DFT results

mBEEF run on Pd2Ag2Al (I4/mmm) finished: formation energy = -0.57 eV/atom
hybrid DFT (HSE06) run on Ti2Ni3Si4 (Cmce, no. 64) (remark: doubtful: it includes the strain energy of another functional's geometry) finished: formation energy = -0.74 eV/atom
r2SCAN+U+rVV10 run on Pb2TiO3 (Cmcm, no. 63) finished: formation energy = -1.85 eV/atom
r2SCAN0 run on RbTiO(PO4) (Pna21) finished: formation energy = -2.91 eV/atom
DFT (PBEsol) run on ZrAl2Si (I4/mmm, no. 139) finished: formation energy = -0.52 eV/atom
DFT (r2SCAN) run on MnFe5PtPd (Amm2, no. 38) (remark: doubtful: it includes the strain energy of another functional's geometry) finished: formation energy = -0.08 eV/atom
r2SCAN+rVV10 run on Tl2ThI4Cl2 (C2/m, no. 12) finished: formation energy = -1.38 eV/atom
DFT (PBEsol) run on CdSn2Se2Te (Fmmm) finished: formation energy = -0.38 eV/atom
DFT (PBEsol) run on Mg6MnAs2 (P-62c, no. 190) (remark: not the ground state) finished: formation energy = -0.09 eV/atom
DFT (r2SCAN) run on Rb2Na3IO6 (C2/m, no. 12) finished: formation energy = -1.37 eV/atom
DFT (r2SCAN) run on HfAgB (Cmcm) finished: formation energy = -0.53 eV/atom
DFT (r2SCAN) run on Ni3RuIr3 (P6_3/m, no. 176) finished: formation energy = 0.04 eV/atom
DFT (r2SCAN) run on Na2CdPb (F-43m, no. 216) finished: formation energy = -0.23 eV/atom
hybrid DFT (HSE06) run on PbSi9 (Imm2, no. 44) (remark: doubtful: it includes the strain energy of another functional's geometry) finished: formation energy = 0.13 eV/atom
hybrid DFT (HSE06) run on YInS3 (P2_1/m, no. 11) finished: formation energy = -1.47 eV/atom
DFT (r2SCAN) run on NaAsSe2 (R-3m, no. 166) finished: formation energy = -0.58 eV/atom